At the r²SCAN+rVV10 with HSE06 band edges level, cubic HfW2 (110) on a cubic Bi4Si3O12 (110) substrate (remark: this method failed a lab check: a barrier's change between two metals on one substrate) shows a p-type SBH of 2.92 eV.
At the r²SCAN with HSE06 band edges level, largely disordered CdW on amorphous HfSiO4 with 4.5 O/nm² between them (remark: a learned potential made the glass; doubtful) shows a p-type SBH of 4.165 eV.
According to r²SCAN with HSE06 band edges, largely disordered Au3Re on amorphous ZrO2 with 7 O/nm² between them (remark: a learned potential made the glass; doubtful) has a p-type SBH of 1.997 eV.
According to r²SCAN with hybrid band edges, amorphous Hf0.5Nb0.5O1.64N0.41 on GaN (remark: a learned potential made the glass) has a valence-edge offset (barrier for holes from GaN into Hf0.5Nb0.5O1.64N0.41) of 0.237 eV.